DFT results

Compound; Symmetry; Case; Functional; Remark; Result
amorphous As43Sb18Se39 (at.%); -; -; r²SCAN+rVV10; "a learned potential made the glass; its conductivities tend to be high"; "Cahill–Pohl κ_min at 300 K 0.28 W/m·K; Cahill–Pohl κ_min(T → ∞) 0.29 W/m·K; vL 2.32 km s⁻¹; shear wave speed 1.26 km s⁻¹"
Y2TaNi9; P4/mmm; -; DFT-r2SCAN; metallic, and in good metals electrons carry most of the heat; "Pugh's ratio B/G 2.01; speed of longitudinal sound waves 5.31 km s⁻¹; sound velocity vT (shear mode) 2.90 km s⁻¹; average sound velocity 3.24 km s⁻¹; Debye characteristic temperature 407 K; minimum phonon thermal conductivity 1.1 W/m·K"
BeZn3SeTe3; Amm2; -; MACE-MPA-0 (machine-learned potential); -; mean atomic volume 26.4 Å³ per atom
olivine-structured Mg2SiO4(100)–Co(0001) interface; -; -; r²SCAN+rVV10; this method failed a lab check: a work of adhesion's change between two substrates; "interfacial cleavage energy 1.20 J m⁻²; work of adhesion Wad (at most 2γ_metal) 1.20 J m⁻²; wetting angle 122 °"
Na2UF8; I4/mmm; vacancy on the F sublattice (V_F), at the allowed chemical potentials that minimize its formation energy; r²SCAN with HSE06 band edges; -; defect formation enthalpy with the Fermi energy at midgap -0.35 eV
Ag3AuF12; P-1; (1-10)-oriented surface, F-terminated, with F and F beneath; DFT-r2SCAN; -; site-projected magnetic moment of the outermost Ag atoms 0.18 Bohr magnetons
NbCoIrZn; F-43m; (111) surface, ending in half a plane of Co over Nb; DFT-r2SCAN; -; WF 3.89 eV
CsRbKSb; P-3m1; -; r²SCAN+rVV10; -; "cesium 5p occupation number per atom 6.0; occupied Cs 5p band center relative to the valence band maximum -9.81 eV; rubidium 4p occupation number per atom 6.0; occupied Rb 4p band center relative to the valence band maximum -12.25 eV; potassium 3p occupation number per atom 6.0; occupied K 3p band center relative to the valence band maximum -14.80 eV"